DFT results

According to PET-OMat-S+D3(BJ) (machine-learned potential), a nanosheet of BiSbTe₃ (space group R3m) (2 ML) has a cleaving energy of 0.4 J/m2.
According to r2SCAN+D3(BJ), a nanosheet of rhombohedral bismuth selenide (space group R3̄m) (3 ML) has a cleaving energy of 0.3 J/m2.
According to rVV10, a sheet of PbO (space group P4/nmm) (1 layer) has a cleaving energy of 0.4 J/m2.
At the optB86b-vdW level, a nanosheet of 4H-tin disulfide (3 ML) shows a cleaving energy of 0.3 J/m2.
According to SevenNet-l3i5+D3(BJ) (machine-learned potential), a nanosheet of Bi₂SSeTe (space group R3m) (2 ML) has a cleaving energy of 0.4 J/m2.
According to PBE+D3(BJ), a nanosheet of VSn₂S₆ (space group C2/m) (1-layer) has a cleaving energy of 0.4 J/m2.
According to PBE+D3(BJ), a nanosheet of HfTaSe₂Te₂ (space group Pm) (2 ML) has a cleaving energy of 0.6 J/m2.
According to rVV10, a nanosheet of GeBiInTe₄ (space group R3m) (1-layer) has a cleaving energy of 0.4 J/m2.